First-principles data

compound, symmetry, functional, computed excess of the least direct gap over the band gap by DD-RSH-CAM [eV]
Ta2O5, C2, DD-RSH-CAM with spin-orbit coupling, 0.52
rhombohedral S1 Si2 Zn1, "R3m, #160", DD-RSH-CAM with spin-orbit coupling, 0.52
monoclinic barium selenite (BaSeO3), "Cc, #9", DD-RSH-CAM with spin-orbit coupling, 0.00
tetragonal Al2 Ge1 S1, "I-42d, #122", DD-RSH-CAM with spin-orbit coupling, 0.37
cubic strontium titanate, -, DD-RSH-CAM with spin-orbit coupling, 0.43
tetragonal zinc thioaluminate (ZnAl2S4), "I-4, #82", DD-RSH-CAM with spin-orbit coupling, 0.03